Computed values

r2SCAN gives CaIn₂O₄ (calcium indate) in Fd3̄m a rate of change of band-gap energy with temperature at 300 K of -0.66 meV/K, a zero-point renormalization of the band gap of -396 meV, a band gap renormalization at 300 K of -497 meV, a band gap shift ΔEg at 300 K relative to 0 K of -101 meV and an average electronic dielectric constant of 3.70.